DFT results

Formula & Space group & Theory & Result \\
\hline
Na$_{5}$LaW$_{4}$O$_{16}$ & I4$_{1}$/a & r2SCAN meta-GGA & field gradient Vzz (La) -3.04 ×10²¹ V/m²; field gradient's asymmetry (La) 0.00; quadrupole coupling size (La) 15.1 MHz; highest NQR line (La) 3.24 MHz; field gradient Vzz (W) -13.5 ×10²¹ V/m²; field gradient's asymmetry (W) 0.38 \\
Ti$_{4}$C$_{2}$BiSb & P$\bar{6}$m2 & r2SCAN meta-GGA & field gradient Vzz (Sb) -28.2 ×10²¹ V/m²; field gradient's asymmetry (Sb) 0.00; quadrupole coupling size (Sb) 370 MHz; highest NQR line (Sb) 111 MHz \\
CrRuIr$_{2}$ & Pmm2 & r2SCAN meta-GGA & field gradient Vzz (Cr) -0.63 ×10²¹ V/m²; field gradient's asymmetry (Cr) 0.72; quadrupole coupling size (Cr) 2.27 MHz; highest NQR line (Cr) 1.23 MHz; field gradient Vzz (Ru) 2.24 ×10²¹ V/m²; field gradient's asymmetry (Ru) 0.56 \\
SrIn3Al & I4mm & r2SCAN meta-GGA & field gradient Vzz (Sr) 1.54 ×10²¹ V/m²; field gradient's asymmetry (Sr) 0.00; quadrupole coupling size (Sr) 11.4 MHz; highest NQR line (Sr) 1.89 MHz; field gradient Vzz (Al) -0.76 ×10²¹ V/m²; field gradient's asymmetry (Al) 0.00 \\